[PBEsol] lanthanum gold sulfide (La₃AuS₆) (space group P-1, no. 2): lowest optical phonon at the zone centre (negative if imaginary) = 35.89 cm⁻¹
[r2SCAN] 9R-BaRuO3 (space group R-3m), -3.6% uniaxial strain along [11-20], other dimensions held: lowest optical phonon at the zone centre (negative if imaginary) = 73.06 cm⁻¹